PET-MAD-S 1.6+D3(BJ) (machine-learned potential) gives Ga₆PAs₅ [P3m1, No. 156] a cell volume V (12 atoms) of 264.3 Å³.

r2SCAN meta-GGA gives ZnSn2As3 [Cc] a unit cell volume of 656.4 Å³, a number of formula units Z of 4 and a volume per atom of 27.35 Å³.

GGA-PBEsol gives CoB [P63/mmc] a cell volume V (Z = 2) of 31.79 Å³.

PET-MAD-S 1.6 (machine-learned potential) gives Zr₃Te₂S [R32, No. 155] a conventional cell volume (hexagonal axes, Z = 3) of 400.1 Å³ and a volume per atom of 22.23 Å³.

rev-vdW-DF2 predicts that TaZr₂TiN₄ [Pmm2, No. 25] has a unit cell volume (Z = 1) of 88.03 Å³.

GGA-PBEsol gives SrCd₂F₆ [C2/m, No. 12] a volume of the conventional unit cell of 307.1 Å³, a number of formula units Z of 2 and a volume per atom of 17.06 Å³.

MACE-MPA-0 (machine-learned potential) gives L12 FeNi₃ [Pm3̄m, No. 221] a volume of the conventional unit cell (Z = 1) of 44.64 Å³.

PET-MAD-S 1.6 (machine-learned potential) gives La₂LuAl₃O₉ [Cmmm, No. 65] a unit cell volume (30 atoms) of 313.8 Å³.

HSE06 hybrid DFT predicts that Mg₂Sc₂Cu [I4/mmm, No. 139] has a unit cell volume (10 atoms) of 209.4 Å³.

r²SCAN+SOC predicts that HfZrTaNbSn2 [Aem2] has a unit cell volume of 504.3 Å³ and a number of formula units Z of 4.

r²SCAN+rVV10 gives NaMo₃O₆ [P2₁/m, No. 11] a cell volume V of 249.2 Å³ and a number of atoms in the cell of 20.

optB86b-vdW predicts that K₃NaBi₂ [P3̄m1, No. 164] has a unit cell volume of 515.8 Å³ and a number of atoms in the cell of 12.